First-principles data

Q: What does HSE06+D3 give for GeScTe4 (Cmc21, No. 36)?
A: The cell volume is 647.8 Å³, the number of atoms in the cell is 24 and the volume per atom is 26.99 Å³.

Q: What does PET-MAD-S 1.6 (machine-learned potential) give for BaCuInSn2 (Imm2, No. 44)?
A: The unit-cell volume is 265.3 Å³, the number of formula units Z is 2 and the volume per atom is 26.53 Å³.

Task: estimate the r²SCAN result for Ba3FeN5W (P-1, No. 2).
Answer: unit cell volume (40 atoms) 813.6 Å³ and volume per atom 20.34 Å³

Task: estimate the PBEsol result for CdO2Pb (P4/mmm, No. 123).
Answer: cell volume V (4 atoms) 60.67 Å³

Task: estimate the PBEsol result for CoSi2Zr2 (C2/m, No. 12).
Answer: cell volume V (Z = 4) 312.1 Å³

Task: estimate the PBE result for InBN2 (P-4m2).
Answer: cell volume V (4 atoms) 41.16 Å³

Q: What does SevenNet-0 (machine-learned potential) give for A15 Cr3Pt?
A: The volume of the unit cell (8 atoms) is 102.1 Å³ and the volume per atom is 12.76 Å³.

Task: estimate the SevenNet-0 (machine-learned potential) result for Pd3Te4 (C2/m, No. 12).
Answer: unit-cell volume 336.9 Å³, number of formula units Z 2 and volume per atom 24.07 Å³

Q: What does PBEsol give for ordered WAl0.5In0.5O4 (Pmmm, No. 47)?
A: The unit cell volume (12 atoms) is 134.4 Å³.

Task: estimate the PBEsol result for In2SSn (Pmm2, No. 25).
Answer: cell volume (4 atoms) 122.4 Å³ and volume per atom 30.61 Å³

Q: What does r²SCAN give for AlNiTb (P-62m, No. 189)?
A: The cell volume is 162.2 Å³, the number of atoms in the cell is 9 and the volume per atom is 18.02 Å³.

Q: What does r²SCAN give for WNi9Sb2 (P4/mmm)?
A: The volume of the conventional unit cell is 148.0 Å³ and the number of formula units Z is 1.

Task: estimate the r²SCAN result for AgGeZr (P4/nmm, No. 129).
Answer: volume of the conventional unit cell 110.6 Å³, number of formula units Z 2 and volume per atom 18.43 Å³

Task: estimate the rVV10 result for WSSe (P-3m1).
Answer: volume of the unit cell (Z = 2) 120.1 Å³

Q: What does HSE12 give for ScWV4 (F-43m)?
A: The cell volume (Z = 4) is 354.4 Å³.

Task: estimate the PBE result for BiO2ScSe (I4mm, No. 107).
Answer: cell volume V 170.8 Å³ and number of formula units Z 2

Q: What does RPBE give for ReAg (Cmmm)?
A: The unit cell volume (4 atoms) is 66.19 Å³ and the volume per atom is 16.55 Å³.

Q: What does r2SCAN+D3(BJ) give for CaBi4O6Br2 (I4/mmm)?
A: The unit cell volume is 480.3 Å³ and the number of formula units Z is 2.

Task: estimate the r²SCAN result for Rb3ClBr2 (P-3m1).
Answer: unit cell volume 238.0 Å³ and number of formula units Z 1

Task: estimate the PET-OMAD-S (machine-learned potential) result for Cs3RbCu2As2 (Pm).
Answer: volume of the unit cell (8 atoms) 260.7 Å³ and volume per atom 32.59 Å³

Q: What does r²SCAN give for Cu5Rh3 (R-3m, No. 166)?
A: The unit cell volume (hexagonal axes, 24 atoms) is 301.2 Å³.

Q: What does r2SCAN+rVV10 give for KB5O7(OH)2 (P21/c)?
A: The cell volume V (Z = 4) is 693.6 Å³.

Task: estimate the rigid-ion Morse (force field) result for O5Sc2Sn (Cmc21, No. 36).
Answer: unit cell volume 386.3 Å³ and number of formula units Z 4

Q: What does r2SCAN+U give for Cu2NiO4Sn (P2/m, No. 10)?
A: The volume of the conventional unit cell (8 atoms) is 97.28 Å³ and the volume per atom is 12.16 Å³.

Q: What does r²SCAN give for InMgSc2 (P4/mmm, No. 123)?
A: The conventional cell volume is 89.86 Å³, the number of atoms in the cell is 4 and the volume per atom is 22.46 Å³.

Task: estimate the rev-vdW-DF2 result for 6R-I2Pb.
Answer: unit cell volume (hexagonal axes) 424.3 Å³ and number of formula units Z 3

Task: estimate the r²SCAN result for GeO2 (I41/amd, No. 141).
Answer: cell volume V 124.0 Å³, number of atoms in the cell 12 and volume per atom 10.34 Å³

Q: What does HSE06 give for AuCsH3 (I4/mmm, No. 139)?
A: The unit cell volume is 390.1 Å³ and the number of formula units Z is 4.

Task: estimate the r²SCAN result for CuLiMn3P3 (Pmn21, No. 31).
Answer: unit cell volume 266.4 Å³ and number of atoms in the cell 16

Q: What does PBE give for MnRu4 (R-3m, No. 166)?
A: The volume of the conventional unit cell (hexagonal axes, 15 atoms) is 201.9 Å³.

Task: estimate the HSE06 result for MoO3Sc (P-1, No. 2).
Answer: unit cell volume (Z = 2) 115.8 Å³

Task: estimate the r²SCAN result for NOSbTh2 (P3m1, No. 156).
Answer: unit cell volume (5 atoms) 108.2 Å³